{"formula": "MgRhCu2", "sg": "I-4m2", "xc": "r2SCAN", "density ρ [g/cm^3]": 7.944, "nearest-neighbor distance averaged over all atoms [Å]": 2.632, "cell length a [Å]": 3.844, "c [Å]": 7.196, "mean bond length between the Rh site and its 12 nearest neighbours [Å]": 2.661}
{"formula": "Cs2Te", "sg": "Pnma", "xc": "r2SCAN+rVV10", "density ρ [g/cm^3]": 4.48, "E_hull (compound itself excluded from the hull) [meV/atom]": -164, "atomisation energy per atom [eV/atom]": 2.61, "expt.": "density = 4.3 g/cm³ (pycnometric)"}
{"formula": "CeCu4Al8", "sg": "I4/mmm", "xc": "r2SCAN", "density ρ [g/cm^3]": 5.10}
{"formula": "La3ZrO", "sg": "Pm-3m", "xc": "r2SCAN+rVV10", "density ρ [g/cm^3]": 6.69, "E_hull (compound itself excluded from the hull) [meV/atom]": 87, "density of states at the Fermi energy [per eV per atom]": 0.94}
{"formula": "SrCa4Rh", "sg": "Immm", "xc": "r2SCAN", "remark": "elastically unstable", "density ρ [g/cm^3]": 2.55}
{"formula": "BaTi2O5", "sg": "Pnma", "xc": "r2SCAN", "density ρ [g/cm^3]": 4.72, "E_hull (compound itself excluded from the hull) [meV/atom]": 1, "atomisation energy per atom [eV/atom]": 6.60, "expt.": "BaTi2O5 (monoclinic, C2): density = 5.2 g/cm³ (single crystal)"}
{"formula": "amorphous Ga74Zn26 oxide", "xc": "r2SCAN+rVV10", "remark": "a learned potential made the glass", "density ρ [g/cm^3]": 5.282, "E [GPa]": 105.727, "mean cationic coordination number ⟨CN⟩": 4.449, "average distance between bonded atoms [Å]": 1.911, "formation energy E_f [eV/atom]": -1.905}
{"formula": "SrAu5Sn2", "sg": "Immm", "xc": "r2SCAN", "density ρ [g/cm^3]": 11.9}
{"formula": "NiHfTe4", "sg": "P-3m1", "xc": "r2SCAN+rVV10", "density ρ [g/cm^3]": 7.81, "E_hull (compound itself excluded from the hull) [meV/atom]": 8, "atomisation energy per atom [eV/atom]": 4.21, "density of states at the Fermi energy [per eV per atom]": 0.37}
{"formula": "Si3GeC6", "sg": "Cm", "xc": "HSE06", "density ρ [g/cm^3]": 3.798, "nearest-neighbor distance averaged over all atoms [Å]": 1.731, "cell length a [Å]": 15.62, "b lattice parameter [Å]": 3.027, "c [Å]": 4.410, "interaxial angle β in the conventional cell [°]": 106.3}
{"formula": "MgTaI4", "sg": "R-3m", "xc": "r2SCAN+D3(BJ)", "density ρ [g/cm^3]": 6.308, "nearest-neighbor distance averaged over all atoms [Å]": 2.857, "cell length a [Å]": 3.932, "c [Å]": 42.06, "mean bond length between the Ta site and its 6 nearest neighbours [Å]": 2.853}
{"formula": "amorphous Si81La19 oxide", "xc": "a learned potential", "density ρ [g/cm^3]": 2.991, "number density [atoms/nm³]": 65.748, "mean cationic coordination number": 4.470}
{"formula": "amorphous In0.54Sn0.32Ga0.14O1.66", "xc": "r2SCAN+rVV10", "remark": "a learned potential made the glass", "density ρ [g/cm^3]": 6.63}
{"formula": "Y2GeC", "sg": "R-3m", "xc": "r2SCAN", "density ρ [g/cm^3]": 5.238, "nearest-neighbor distance averaged over all atoms [Å]": 2.646, "cell length a [Å]": 3.601, "c [Å]": 22.23, "mean bond length between the Ge site and its 12 nearest neighbours [Å]": 3.368}
{"formula": "Mn3Al9Ge", "sg": "P63/mmc", "xc": "r2SCAN", "density ρ [g/cm^3]": 4.18}
{"formula": "SrRuO5", "sg": "P21/c", "xc": "r2SCAN", "density ρ [g/cm^3]": 4.22, "E_hull (compound itself excluded from the hull) [meV/atom]": 38, "atomisation energy per atom [eV/atom]": 4.70}
{"formula": "amorphous Sb0.48Te0.35Se0.17", "xc": "r2SCAN+rVV10", "remark": "a learned potential made the glass", "density ρ [g/cm^3]": 5.74}
{"formula": "amorphous Si80Sr12Ca8 oxide", "xc": "r2SCAN+rVV10", "remark": "a learned potential made the glass", "density ρ [g/cm^3]": 2.67}
{"formula": "TiCrMnC", "sg": "P4/nmm", "xc": "r2SCAN", "density ρ [g/cm^3]": 5.77, "E_hull (compound itself excluded from the hull) [meV/atom]": 53, "atomisation energy per atom [eV/atom]": 5.19, "density of states at the Fermi energy [per eV per atom]": 0.35}
{"formula": "amorphous AlSiOxNy (Al:Si = 61:39, O:N = 78:22)", "xc": "r2SCAN+rVV10", "remark": "a learned potential made the glass", "density ρ [g/cm^3]": 2.893, "E [GPa]": 137.646, "mean cationic coordination number ⟨CN⟩": 4.238, "average distance between bonded atoms [Å]": 1.767, "formation energy E_f [eV/atom]": -2.629}
{"formula": "Cu2Ta2O7", "sg": "C2/c", "xc": "r2SCAN+U", "density ρ [g/cm^3]": 6.69, "E_hull (compound itself excluded from the hull) [meV/atom]": 107}
{"formula": "amorphous Ge0.08Si0.14As0.31Se0.47", "xc": "a learned potential", "density ρ [g/cm^3]": 3.834, "number density [atoms/nm³]": 32.945, "average coordination": 2.757}
{"formula": "Pd3InAs3", "sg": "Pca2_1", "xc": "r2SCAN+rVV10", "density ρ [g/cm^3]": 8.74, "E_hull (compound itself excluded from the hull) [meV/atom]": 62, "atomisation energy per atom [eV/atom]": 3.98, "density of states at the Fermi energy [per eV per atom]": 0.30}
{"formula": "BaPdAs", "sg": "P213", "xc": "r2SCAN", "density ρ [g/cm^3]": 6.77, "E_hull (compound itself excluded from the hull) [meV/atom]": 6, "atomisation energy per atom [eV/atom]": 4.06, "density of states at the Fermi energy [per eV per atom]": 0.28}
{"formula": "amorphous Ta0.71Y0.29O2.21", "xc": "r2SCAN+rVV10", "remark": "a learned potential made the glass", "density ρ [g/cm^3]": 7.14}
{"formula": "LuFe2", "sg": "P63/mmc", "xc": "r2SCAN", "density ρ [g/cm^3]": 10.1}
{"formula": "VCu2Bi", "sg": "P4_2/mmc", "xc": "r2SCAN+rVV10", "density ρ [g/cm^3]": 9.91, "E_hull (compound itself excluded from the hull) [meV/atom]": 284, "atomisation energy per atom [eV/atom]": 3.67, "density of states at the Fermi energy [per eV per atom]": 0.50}
{"formula": "Zr6PtSb2", "sg": "P-62m", "xc": "r2SCAN", "density ρ [g/cm^3]": 8.26, "E_hull (compound itself excluded from the hull) [meV/atom]": -46, "atomisation energy per atom [eV/atom]": 5.81, "density of states at the Fermi energy [per eV per atom]": 0.65}
{"formula": "Ba3Nb2O7", "sg": "I4/mmm", "xc": "r2SCAN", "density ρ [g/cm^3]": 6.49, "E_hull (compound itself excluded from the hull) [meV/atom]": -2, "atomisation energy per atom [eV/atom]": 6.29, "density of states at the Fermi energy [per eV per atom]": 0.23}
{"formula": "amorphous ZrMgOxNy (Zr:Mg = 69:31, O:N = 77:23)", "xc": "r2SCAN+rVV10", "remark": "a learned potential made the glass", "density ρ [g/cm^3]": 4.954, "E [GPa]": 140.979, "mean cationic coordination number ⟨CN⟩": 5.705, "average distance between bonded atoms [Å]": 2.117, "formation energy E_f [eV/atom]": -2.985}
{"formula": "amorphous Al0.43Si0.34B0.23O1.67", "xc": "r2SCAN+rVV10", "remark": "a learned potential made the glass", "density ρ [g/cm^3]": 2.423, "E [GPa]": 74.1, "mean cationic coordination number ⟨CN⟩": 3.96, "average distance between bonded atoms [Å]": 1.656, "formation energy E_f [eV/atom]": -2.93}
{"formula": "Li3Te2", "sg": "P6/mmm", "xc": "r2SCAN", "density ρ [g/cm^3]": 3.96, "E_hull (compound itself excluded from the hull) [meV/atom]": 187, "atomisation energy per atom [eV/atom]": 2.74, "density of states at the Fermi energy [per eV per atom]": 0.09}